{"compound": "BaAg6Ga2", "space_group": "P4/mmm, No. 123", "method": "DFT (r2SCAN)", "worst-axis ρ_0λ [×10⁻¹⁶ Ω m²]": 17.1}
{"compound": "Sr2CuRuO6", "space_group": "I4/m, No. 87", "method": "r2SCAN+U", "worst-axis ρ_0λ [×10⁻¹⁶ Ω m²]": 38.7, "current spin polarisation P [%]": 100}
{"compound": "SrMg11Ag", "space_group": "C2/m, No. 12", "method": "DFT (r2SCAN)", "worst-axis ρ_0λ [×10⁻¹⁶ Ω m²]": 16.4}
{"compound": "Sc4Pt3Ag", "space_group": "R-3m, No. 166", "method": "DFT (r2SCAN)", "worst-axis ρ_0λ [×10⁻¹⁶ Ω m²]": 13.2}
{"compound": "Sc2TiIr3", "space_group": "Cmmm", "method": "DFT (r2SCAN)", "worst-axis ρ_0λ [×10⁻¹⁶ Ω m²]": 26.4}
{"compound": "Ba2SnGeSe5", "space_group": "Cmc2_1, No. 36", "method": "r2SCAN+rVV10", "worst-axis ρ_0λ [×10⁻¹⁶ Ω m²]": 135}
{"compound": "La3Au2Si3", "space_group": "Cmcm, No. 63", "method": "DFT (r2SCAN)", "worst-axis ρ_0λ [×10⁻¹⁶ Ω m²]": 38.7}
{"compound": "La2FeIr4Ge3", "space_group": "P-4m2, No. 115", "method": "DFT (r2SCAN)", "worst-axis ρ_0λ [×10⁻¹⁶ Ω m²]": 55.4}